| Formula | Symmetry | Theory | Result |
|---|---|---|---|
| Mn5N2 | I4/mmm | DFT (r2SCAN) | unit cell volume (14 atoms) 160.4 Å³; volume per atom 11.46 Å³ |
| Mg4ZnSe5 | #87 | hybrid DFT (HSE06) | unit cell volume 401.0 Å³; number of formula units Z 2 |
| In2W3O12 | Pbcn | DFT (PBEsol) | unit cell volume (Z = 4) 1288 Å³; volume per atom 18.94 Å³ |
| Fe2PtNi | #25 | PET-OMat-S (machine-learned potential) | unit cell volume 151.8 Å³; number of formula units Z 3 |
| Zr3Ir2PdAl3 | #189 | hybrid DFT (HSE06) | unit cell volume 155.5 Å³; number of atoms in the cell 9 |
| Cd5S4Se | Cm | MACE-MPA-0 (machine-learned potential) | unit cell volume (20 atoms) 540.6 Å³; volume per atom 27.03 Å³ |
| MgRh2NiC | #123 | WC | unit cell volume 61.59 Å³; number of atoms in the cell 5; volume per atom 12.32 Å³ |
| Mg2GaPN4 | #31 | DFT (r2SCAN) | unit cell volume (16 atoms) 175.7 Å³; volume per atom 10.98 Å³ |
| LuSnSbO6 | #149 | DFT (PBEsol) | unit cell volume 114.4 Å³; number of formula units Z 1 |
| Ga2CO | #156 | DFT (PBE) | unit cell volume 51.19 Å³; number of formula units Z 1 |
| TiRuAgAl | #119 | DFT (PBE) | unit cell volume 123.5 Å³; number of formula units Z 2 |
| LuScH4F2 | #139 | DFT (r2SCAN) | unit cell volume 263.9 Å³; number of atoms in the cell 16; volume per atom 16.49 Å³ |